Compound, Space group, Functional, Result
LiNb13O33, C2/m, r²SCAN, effective mass of electrons along the crystallographic b axis 0.46 m₀; electron effective mass along c 1.3 m₀; effective electron mass along a* 47 m₀
LuO(OH), P21/m, r²SCAN, effective mass of electrons along the crystallographic b axis 0.38 m₀; conduction-band effective mass 9° off the bc-plane normal 0.46 m₀; electron m* at 9° relative to the c axis 0.49 m₀
Ac2NI2Cl, "Ibam, #72", r2SCAN+rVV10, me*[100] 0.40 m₀; electron effective mass along c 0.44 m₀; effective mass of electrons along the crystallographic b axis 0.84 m₀
HfPm2Rb2Te6, "C2/m, #12", r2SCAN+rVV10, effective mass of electrons along the crystallographic b axis 0.34 m₀; effective electron mass along a* 0.75 m₀; electron effective mass along c 1.8 m₀
Y2LiNaF8, "Cmcm, #63", r²SCAN, electron effective mass along c 0.62 m₀; effective mass of electrons along the crystallographic b axis 0.68 m₀; me*[100] 0.73 m₀
LiSi2B, "P4_2/nmc, #137", r²SCAN, me* in the ab plane 0.41 m₀; electron effective mass along c 1.4 m₀
Cr3Co3Sb2O16, "P1, #1", r2SCAN+U, effective electron mass at 17° to the a direction 3.7 m₀; me* at 17° from the (010) plane normal 9.1 m₀; electron effective mass along c 43 m₀
Ta2LiNaS4, "P-3m1, #164", r²SCAN, me* in the ab plane 0.70 m₀; electron effective mass along c 0.42 m₀
TiLiRbO3, "Cmcm, #63", r²SCAN, electron effective mass along c 1.2 m₀; me*[100] 2.0 m₀; effective mass of electrons along the crystallographic b axis 17 m₀
SnMgCu2Te4, "I-42m, #121", r2SCAN+rVV10, me* in the ab plane 0.24 m₀; electron effective mass along c 0.30 m₀
NaYP4O12, P21/c, r²SCAN, effective electron mass at 2° to the a direction 0.57 m₀; conduction-band effective mass at 2° from the normal to the (001) plane 0.59 m₀; effective mass of electrons along the crystallographic b axis 0.60 m₀
Rb2NaTiOF5, I4mm, r²SCAN, me* in the ab plane 16 m₀